Simulation summary

r2SCAN+U predicts that Fe3 Ni2 O24 P6 Sn1 [R3, rhombohedral] has a total spin moment of 18.55 μB per formula unit.

r²SCAN gives nickel chromate [Cmcm, orthorhombic] a magnetic moment of 0.00 μB per formula unit.

r²SCAN predicts that Ge1 Os2 S4 Si1 [P1, triclinic] has a magnetic moment of 0.00 μB per formula unit.

HSE06 gives Ga2 H6 Sr1 [Pa-3, cubic] a magnetic moment per formula unit of 0.00 μB.

r²SCAN predicts that Al1 Hf6 Ni1 Sb1 [P-62c, hexagonal] has a total magnetic moment of 0.00 μB per formula unit.

r²SCAN predicts that LaO(O2) [Cmcm] has a magnetic moment per formula unit of 0.00 μB.

r²SCAN gives Ga3AlO3 [P21/c] a net moment of 0.00 μB per formula unit.

r²SCAN gives F5 Pb1 Sr1 [Cmcm, orthorhombic] a total magnetic moment of 0.00 μB per formula unit.